Sr2AlFeO6 (space group P4/mmm) / HSEsol / net moment per formula unit 3.40 μB
Fe2PtNi3 (space group P4/mmm) / OFR2 (remark: another spin order may be lower) / net moment per formula unit 7.54 μB
Y2RuFe3 (space group P63/mmc) / HSEsol / net moment per formula unit 7.13 μB
monoclinic LiO₄V₂ (space group C2/m, monoclinic) / r²SCAN+U / net moment per formula unit 3.00 μB